1. Ti2V3Mn in R-3m: r2SCAN shear modulus 55.1 GPa, Young modulus 150 GPa, negative ratio of transverse to axial strain 0.36, theoretical density 5.94 g/cc, bulk modulus (K) 178 GPa, A^U 0.27
2. SnSrO₃ in P2₁/c, No. 14: r2SCAN shear modulus 62.4 GPa, Young modulus 160 GPa, negative ratio of transverse to axial strain 0.28, theoretical density 6.05 g/cc, bulk modulus (K) 121 GPa, A^U 0.30 [experiment: SnSrO3 (perovskite, Pnma): density = 6.434 g/cm³ (from unit-cell volume)]
3. AlFe₃Mn₄ in Immm, No. 71: r2SCAN shear modulus 71 GPa, Young modulus 175 GPa
4. NaCaSiTe3 in C2/m: r2SCAN shear modulus 13 GPa, Young modulus 33 GPa
5. CaSnSe2 in P4/nmm: r²SCAN+rVV10 shear modulus 30.5 GPa, Young modulus 76.4 GPa, negative ratio of transverse to axial strain 0.25, theoretical density 4.96 g/cc, bulk modulus (K) 51.2 GPa, A^U 1.5
6. PtRhNiMn in Pmmm, No. 47: r2SCAN shear modulus 97.2 GPa, Young modulus 251 GPa, negative ratio of transverse to axial strain 0.29, theoretical density 12.7 g/cc, bulk modulus (K) 201 GPa, A^U 0.79
7. Pd₁₅Mn₅B in P4/mmm, No. 123: r2SCAN shear modulus 55 GPa, Young modulus 149 GPa
8. NbCrMnO₆ in P312, No. 149: r2SCAN shear modulus 135 GPa, Young modulus 344 GPa